Computed values

amorphous-SiO2/mostly crystalline HfO2 interface with an oxide layer of Na and Zr in a 50:50 ratio
functional: r2SCAN with HSE06's opening
remark: a learned potential made the glass
theoretical energy gap of the slab: 4.829 eV

amorphous-SiO2/mostly crystalline HfO2 interface with an oxide layer of Mo and V in a 75:25 ratio
functional: r2SCAN with HSE06's opening
remark: a learned potential made the glass
theoretical energy gap of the slab: 3.029 eV

amorphous-SiO2/mostly crystalline HfO2 interface with an oxide layer of Ta and Nb in a 75:25 ratio
functional: r2SCAN with HSE06's opening
remark: a learned potential made the glass
theoretical energy gap of the slab: 4.390 eV